formula & space group & functional & result \\
\hline
Ni13Ga3Ge6 & P3121 & DFT-r2SCAN & unit cell volume (Z = 3) 790.7 Å³ \\
Ta4Mo3PtC6 & P-6m2 & DFT-r2SCAN & unit cell volume 163.1 Å³; number of formula units Z 1 \\
HgBa$_{2}$O$_{3}$ & No. 71 & r²SCAN+rVV10 & unit cell volume (Z = 2) 226.9 Å³ \\
ReTb$_{3}$O$_{7}$ & No. 38 & DFT-r2SCAN & unit cell volume 575.5 Å³; number of formula units Z 4 \\
Sb$_{4}$S$_{3}$ & No. 166 & rev-vdW-DF2 & unit cell volume (hexagonal axes) 547.3 Å³; number of formula units Z 3 \\
GaHf$_{2}$N & No. 194 & DFT-r2SCAN & unit cell volume (8 atoms) 123.0 Å³ \\
NaBi & P4/mmm & optB88-vdW & unit cell volume 58.14 Å³; number of formula units Z 1 \\
nickel monoaluminide & No. 187 & DFT-PBE & unit cell volume (2 atoms) 25.17 Å³; volume per atom 12.59 Å³ \\